Simulation summary

VPd3 [P63/mmc], +1.5% biaxial strain in the (0001) plane | PBEsol+DMFT | Sommerfeld coefficient γ 32.772 mJ/(mol K²)
GaRh<sub>5</sub>S<sub>8</sub> [F-43m] | r²SCAN | energy above hull (E<sub>hull</sub>) 51 meV per atom | cohesive energy 4.44 eV/atom | total density of states (TDOS) at E<sub>F</sub> 0.48 per eV per atom | Sommerfeld constant without mass enhancement 16.0 mJ/(mol K²) | mass density 5.74 g/cm3
Mg<sub>3</sub>PdCu<sub>2</sub> [P4/mmm] | r²SCAN | energy above hull (E<sub>hull</sub>) 48 meV per atom | cohesive energy 3.12 eV/atom | total density of states (TDOS) at E<sub>F</sub> 0.32 per eV per atom | Sommerfeld constant without mass enhancement 4.56 mJ/(mol K²) | mass density 5.51 g/cm3
ErNiGe [Pnma] | r²SCAN | energy above hull (E<sub>hull</sub>) 0.0 meV per atom | total density of states (TDOS) at E<sub>F</sub> 0.51 per eV per atom | Sommerfeld constant without mass enhancement 3.63 mJ/(mol K²) | mass density 9.68 g/cm3
CuInGa3 [P21/m] | r²SCAN | energy above hull (E<sub>hull</sub>) 80 meV per atom | cohesive energy 2.94 eV/atom | total density of states (TDOS) at E<sub>F</sub> 0.32 per eV per atom | Sommerfeld constant without mass enhancement 3.75 mJ/(mol K²) | mass density 7.24 g/cm3
Ni<sub>6</sub>Al<sub>2</sub>B [Fm-3m] | r2SCAN, quasi-harmonic to first order, at constant pressure, with the electrons' part, if any | r2SCAN isobaric heat capacity at 300 K 198.0 J/(mol K)
MgCu<sub>2</sub>Ga [Fm-3m] | r²SCAN | softest optical mode frequency at q = 0 (negative if unstable) 114.8 cm-1 | mean linear expansion coefficient α at 300 K 21.51 ppm/K | mode-averaged Grüneisen parameter at T = 300 K 2.359 | constant-pressure heat capacity at 300 K 98.60 J/(mol K) | S(298.15 K) 141.32 J/(mol K)
Sn<sub>2</sub>VS<sub>3</sub>Se<sub>3</sub> [P3m1], at 1 GPa | PBEsol+DMFT | Sommerfeld coefficient γ 63.324 mJ/(mol K²)
Sr<sub>2</sub>Pt<sub>4</sub>AuGe<sub>3</sub> [P-4m2] | r²SCAN | energy above hull (E<sub>hull</sub>) 48 meV per atom | cohesive energy 4.90 eV/atom | total density of states (TDOS) at E<sub>F</sub> 0.44 per eV per atom | Sommerfeld constant without mass enhancement 10.5 mJ/(mol K²) | mass density 11.27 g/cm3 | SOC-corrected formation energy -0.738 eV/atom
VPdAu [I4mm] | r²SCAN | energy above hull (E<sub>hull</sub>) 25 meV per atom | cohesive energy 4.30 eV/atom | total density of states (TDOS) at E<sub>F</sub> 0.42 per eV per atom | Sommerfeld constant without mass enhancement 3.00 mJ/(mol K²) | mass density 12.61 g/cm3 | SOC-corrected formation energy -0.244 eV/atom
Sr<sub>3</sub>Mo<sub>2</sub>N<sub>6</sub> [Imm2] | r²SCAN | vibrational entropy at 50 K 24 J/(mol K) | vibrational entropy at 100 K 76 J/(mol K) | vibrational entropy at 200 K 174 J/(mol K) | vibrational entropy at 298 K 252 J/(mol K) | vibrational entropy at 600 K 417 J/(mol K) | vibrational entropy at 1000 K 550 J/(mol K)
Zn<sub>7</sub>P<sub>10</sub> [Fdd2] | r²SCAN | molar heat capacity at constant volume at 50 K 99 J/(mol K) | molar heat capacity at constant volume at 100 K 209 J/(mol K) | molar heat capacity at constant volume at 200 K 328 J/(mol K) | molar heat capacity at constant volume at 298 K 372 J/(mol K) | molar heat capacity at constant volume at 600 K 410 J/(mol K) | molar heat capacity at constant volume at 1000 K 418 J/(mol K)
CaZnGaAl<sub>2</sub> [I4mm] | r²SCAN | energy above hull (E<sub>hull</sub>) 0.0 meV per atom | cohesive energy 3.13 eV/atom | total density of states (TDOS) at E<sub>F</sub> 0.19 per eV per atom | Sommerfeld constant without mass enhancement 2.25 mJ/(mol K²) | mass density 3.97 g/cm3
K2Te5 [C2/m] | r²SCAN | softest optical mode frequency at q = 0 (negative if unstable) 45.82 cm-1 | mean linear expansion coefficient α at 300 K 31.57 ppm/K | mode-averaged Grüneisen parameter at T = 300 K 1.460 | constant-pressure heat capacity at 300 K 179.06 J/(mol K) | S(298.15 K) 356.65 J/(mol K)
MgAu<sub>2</sub>ZnGa [P3m1] | r²SCAN | energy above hull (E<sub>hull</sub>) 7 meV per atom | cohesive energy 2.94 eV/atom | total density of states (TDOS) at E<sub>F</sub> 0.22 per eV per atom | Sommerfeld constant without mass enhancement 2.60 mJ/(mol K²) | mass density 10.1 g/cm3 | SOC-corrected formation energy -0.384 eV/atom
Ti<sub>4</sub>MnRu<sub>3</sub> [P4/mmm] | r²SCAN | energy above hull (E<sub>hull</sub>) 5 meV per atom | cohesive energy 5.77 eV/atom | total density of states (TDOS) at E<sub>F</sub> 0.33 per eV per atom | Sommerfeld constant without mass enhancement 6.16 mJ/(mol K²) | mass density 7.94 g/cm3
Ti<sub>2</sub>N<sub>2</sub>S [P-3m1] | r²SCAN | S(298.15 K) 87.80 J/(mol K)
Zr4NiPd [P4/mmm] | PBEsol+DMFT | Sommerfeld coefficient γ 14.718 mJ/(mol K²)
La2YAgS5 [Cmc21] | r²SCAN | vibrational entropy at 50 K 42.3 J/(mol K) | vibrational entropy at 100 K 113.4 J/(mol K) | vibrational entropy at 200 K 230.4 J/(mol K) | vibrational entropy at 298 K 311.4 J/(mol K) | vibrational entropy at 600 K 462.6 J/(mol K) | vibrational entropy at 1000 K 576.0 J/(mol K)
Ca<sub>6</sub>HfO<sub>8</sub> [Fm-3m] | r²SCAN | molar heat capacity at constant volume at 50 K 32 J/(mol K) | molar heat capacity at constant volume at 100 K 117 J/(mol K) | molar heat capacity at constant volume at 200 K 250 J/(mol K) | molar heat capacity at constant volume at 298 K 308 J/(mol K) | molar heat capacity at constant volume at 600 K 356 J/(mol K) | molar heat capacity at constant volume at 1000 K 368 J/(mol K)
CdGe2Te2I2 [P-3m1] | a learned potential, harmonic, on a structure that the potential relaxed and DFT didn't | ω<sub>upper</sub>/ω<sub>lower</sub> of the lowest phonon gap (MLIP, 1 if none) 1 | vibrational zero-point energy calculated with a machine learning force field 18.9 meV per atom | MLIP vibrational entropy S<sub>vib</sub> at 298 K 321.3 J/(mol K)
FeRh2Pt [Pmm2] | r²SCAN | energy above hull (E<sub>hull</sub>) 86 meV per atom | cohesive energy 5.43 eV/atom | total density of states (TDOS) at E<sub>F</sub> 1.13 per eV per atom | Sommerfeld constant without mass enhancement 10.68 mJ/(mol K²) | mass density 13.64 g/cm3 | SOC-corrected formation energy -0.122 eV/atom
HfNi<sub>2</sub>Si<sub>2</sub> [I4/mmm] | PBEsol+DMFT | Sommerfeld coefficient γ 5.775 mJ/(mol K²)
Ta<sub>2</sub>CoAu [P4mm] | r²SCAN | energy above hull (E<sub>hull</sub>) 106 meV per atom | cohesive energy 6.09 eV/atom | total density of states (TDOS) at E<sub>F</sub> 0.38 per eV per atom | Sommerfeld constant without mass enhancement 3.60 mJ/(mol K²) | mass density 16.12 g/cm3 | SOC-corrected formation energy -0.096 eV/atom
Sr<sub>2</sub>PdSn<sub>2</sub>O<sub>8</sub> [C2/m] | r²SCAN | vibrational entropy at 50 K 18 J/(mol K) | vibrational entropy at 100 K 66 J/(mol K) | vibrational entropy at 200 K 170 J/(mol K) | vibrational entropy at 298 K 260 J/(mol K) | vibrational entropy at 600 K 456 J/(mol K) | vibrational entropy at 1000 K 615 J/(mol K)
Co2Si [Pnma] | r²SCAN | vibrational entropy at 50 K 2.4 J/(mol K) | vibrational entropy at 100 K 14.4 J/(mol K) | vibrational entropy at 200 K 44.7 J/(mol K) | vibrational entropy at 298 K 69.0 J/(mol K) | vibrational entropy at 600 K 117.6 J/(mol K) | vibrational entropy at 1000 K 154.8 J/(mol K)
MnNiIr<sub>6</sub> [P4/mmm] | r²SCAN | energy above hull (E<sub>hull</sub>) 62 meV per atom | cohesive energy 6.41 eV/atom | total density of states (TDOS) at E<sub>F</sub> 0.87 per eV per atom | Sommerfeld constant without mass enhancement 16.32 mJ/(mol K²) | mass density 19.19 g/cm3 | SOC-corrected formation energy -0.089 eV/atom
Ba<sub>3</sub>Sr<sub>3</sub>As<sub>4</sub>P<sub>2</sub> [P-62m] | r2SCAN+rVV10 | molar heat capacity at constant volume at 50 K 128 J/(mol K) | molar heat capacity at constant volume at 100 K 224 J/(mol K) | molar heat capacity at constant volume at 200 K 275 J/(mol K) | molar heat capacity at constant volume at 298 K 288 J/(mol K) | molar heat capacity at constant volume at 600 K 296 J/(mol K) | molar heat capacity at constant volume at 1000 K 299 J/(mol K)
EuCu<sub>4</sub>As<sub>2</sub> [R-3m] | r²SCAN | energy above hull (E<sub>hull</sub>) 24 meV per atom | cohesive energy 3.80 eV/atom | total density of states (TDOS) at E<sub>F</sub> 0.33 per eV per atom | Sommerfeld constant without mass enhancement 5.53 mJ/(mol K²) | mass density 8.14 g/cm3
PdPt6Zn [P4/mmm] | r²SCAN | energy above hull (E<sub>hull</sub>) 5 meV per atom | cohesive energy 5.17 eV/atom | total density of states (TDOS) at E<sub>F</sub> 1.00 per eV per atom | Sommerfeld constant without mass enhancement 18.88 mJ/(mol K²) | mass density 18.62 g/cm3 | SOC-corrected formation energy -0.195 eV/atom
Y4Au10Cd3 [Cmce] | r²SCAN | energy above hull (E<sub>hull</sub>) 0.0 meV per atom | cohesive energy 3.91 eV/atom | total density of states (TDOS) at E<sub>F</sub> 0.43 per eV per atom | Sommerfeld constant without mass enhancement 17.2 mJ/(mol K²) | mass density 12.7 g/cm3 | SOC-corrected formation energy -0.750 eV/atom
C<sub>8</sub>H<sub>10</sub>O<sub>8</sub>P<sub>2</sub>U [P2<sub>1</sub>/c] | r2SCAN+rVV10 | molar heat capacity at constant volume at 50 K 64 J/(mol K) | molar heat capacity at constant volume at 100 K 133 J/(mol K) | molar heat capacity at constant volume at 200 K 235 J/(mol K) | molar heat capacity at constant volume at 298 K 319 J/(mol K) | molar heat capacity at constant volume at 600 K 493 J/(mol K) | molar heat capacity at constant volume at 1000 K 592 J/(mol K)